Calculated properties

anisotropic Eliashberg theory in r2SCAN predicts that trigonal Li₃Hg₃Nb₂O₄ in P3̄m1, trigonal has a superconducting temperature by anisotropic Eliashberg theory in r2SCAN of 0.6 K.